With derived from G0W0 from HSE06, we obtain for KTlTeCl6 [P312, no. 149] (start: HSE06) a widening of HSE06's gap by G0W0 of 1.28 eV.
Calculations on HfMoZn [Imma] with r2SCAN yield a density of 11.04 g/cm³, an energy above competing phases of 85 meV/atom, a cohesive energy of 4.63 eV/atom and a states at Fermi level of 0.66 per eV per atom.
Calculations on Th3Ir [I-42m] with r2SCAN yield a volume of 27.5 Å³ per atom.
With r2SCAN, we obtain for Lu2RuHg [P4/mmm, no. 123] a volume of 21.0 Å³ per atom.
With HSE06 with spin-orbit coupling, we obtain for Rb2InSbO3 [R3m, no. 160] a calculated band gap of 1.77 eV.
Calculations on an ultrathin sheet of SbAsP2 [P1, no. 1] (1L) with SevenNet-l3i5+D3(BJ) (machine-learned potential) yield a cleavage energy of 0.68 J/m².
Calculations on PtAuSe3 [P2/m] with r2SCAN+rVV10 yield a density of 8.23 g/cm³, an energy above competing phases of 43 meV/atom and a cohesive energy of 3.87 eV/atom.
Calculations on EuAsCl [Pnma, no. 62] with PBE yield a density of 5.60 g/cm³, an energy above competing phases of 65 meV/atom and a cohesive energy of 3.68 eV/atom.